{"compound": "YPd₆O₈ (yttrium palladium oxide)", "space_group": "Fm3̄m", "method": "DFT (r2SCAN)", "density [g/cm³]": 6.44, "energy above competing phases [meV/atom]": 12, "cohesive energy [eV/atom]": 4.57, "states at Fermi level [per eV per atom]": 0.63}
{"compound": "PbRuF₇ (lead ruthenium fluoride)", "space_group": "P1̄", "method": "r²SCAN+rVV10", "energy above hull [meV/atom]": 0.0, "cohesive energy [eV/atom]": 4.03, "density [g/cm³]": 6.19, "formation energy with spin-orbit coupling [eV/atom]": -2.210}
{"compound": "Ba3Ag2In", "space_group": "Cmmm", "method": "DFT (r2SCAN)", "remark": "metallic, and in good metals electrons carry most of the heat", "bulk over shear modulus": 1.81, "longitudinal sound speed [km/s]": 2.73, "transverse sound speed [km/s]": 1.54, "mean sound speed [km/s]": 1.72, "Debye temperature [K]": 155, "minimum lattice thermal conductivity [W/(m K)]": 0.30}
{"compound": "Sr₄CoFeO₈ (strontium cobalt iron oxide)", "space_group": "Cmmm", "method": "r²SCAN+U", "other spins edge below the valence band top [eV]": 0.66, "other spins edge above the conduction band bottom [eV]": 0.50}
{"compound": "monoclinic Cu₂SiS₃", "method": "r²SCAN+SOC", "undoped Seebeck coefficient (900 K) [μV/K]": -336}
{"compound": "PtSn intermetallic", "space_group": "Pnma", "method": "DFT (r2SCAN)", "unscreened plasma energy of free electrons [eV]": 4.84, "least unscreened plasma energy over polarisations [eV]": 4.38, "lowest plasmon [eV]": 15.58, "sunlight absorbed by an opaque piece [%]": 41, "daylight through a 10 nm film [%]": 16, "width of hyperbolic range [eV]": 0.00}
{"compound": "BaCu₂Zn₉ intermetallic", "space_group": "I4₁/amd", "method": "DFT (r2SCAN)", "interband ε2 (3 eV)": 12, "interband ε2 (5 eV)": 4.2}
{"compound": "Sc3AuN", "space_group": "Imma", "method": "DFT (r2SCAN)", "formation energy [eV per atom]": -1.3}
{"compound": "Sc5HfRu6", "space_group": "Immm", "method": "DFT (r2SCAN)", "electrons per atom (filled shells, Sc 3d)": 1.8, "band centre from the Fermi level (filled shells, Sc 3d) [eV]": -1.82, "electrons per atom (filled shells, Hf 5d)": 2.9, "band centre from the Fermi level (filled shells, Hf 5d) [eV]": -2.33, "electrons per atom (filled shells, Ru 4d)": 7.5, "band centre from the Fermi level (filled shells, Ru 4d) [eV]": -1.74}
{"compound": "AgNbO(SeO₃)₂", "space_group": "Cmcm", "system": "V_{O}⁰, 8g site at (0.15, 0.04, 0.25), under O-rich conditions", "method": "r²SCAN+rVV10", "formation energy [eV]": 2.3}
{"compound": "C₆H₆Cl₂CuN₄", "space_group": "P2₁", "method": "r²SCAN+rVV10", "electrons per atom (filled shells, Cu 3d)": 9.3, "band centre from the valence band top (filled shells, Cu 3d) [eV]": -2.26, "electrons per atom (filled shells, C 2p)": 2.6, "band centre from the valence band top (filled shells, C 2p) [eV]": -5.63, "electrons per atom (filled shells, N 2p)": 3.6, "band centre from the valence band top (filled shells, N 2p) [eV]": -5.96}
{"compound": "Cu2AlGaS4", "space_group": "P2221", "system": "2 + 2 superlattice", "method": "hybrid DFT (HSE06)", "volume [Å³ per atom]": 19}
{"compound": "beta′-AgZn", "space_group": "Pm3̄m", "method": "DFT (r2SCAN)", "wavelength (dip in reflectance) [nm]": 540, "reflectance (dip in reflectance) [%]": 51}
{"compound": "W₂CuAl₅ intermetallic", "space_group": "P4/mmm", "method": "DFT (r2SCAN)", "electrons per atom (filled shells, W 5d)": 5.5, "band centre from the Fermi level (filled shells, W 5d) [eV]": -2.57, "electrons per atom (filled shells, Cu 3d)": 9.7, "band centre from the Fermi level (filled shells, Cu 3d) [eV]": -3.40, "electrons per atom (filled shells, Al 3p)": 2.2, "band centre from the Fermi level (filled shells, Al 3p) [eV]": -4.41}
{"compound": "amorphous 67.5ZnO·22.7In₂O₃·9.8SnO₂", "method": "r²SCAN+rVV10", "remark": "a learned potential made the glass", "density [g/cm³]": 6.19}
{"compound": "Ca₄La₂Bi₃O₂ (calcium lanthanum bismuth oxide)", "space_group": "I4/mmm", "method": "r²SCAN+rVV10", "wavelength (dip in reflectance) [nm]": 410, "reflectance (dip in reflectance) [%]": 29}